Calculated properties

Within PBEsol+DMFT, HfOsCoGa (F-43m, No. 216) is found to have an electronic heat capacity coefficient γ of 1.952 mJ/(mol K²).

Within PBEsol+DMFT, CoGaAl (P42/mmc) is found to have an electronic heat capacity coefficient γ of 4.539 mJ/(mol K²).

Within PBEsol+DMFT, NiSnSb (R-3m, No. 166) is found to have an electronic heat capacity coefficient γ of 3.978 mJ/(mol K²).

Within PBEsol+DMFT, TiHfCr4 (F-43m, No. 216) is found to have an electronic heat capacity coefficient γ of 9.282 mJ/(mol K²).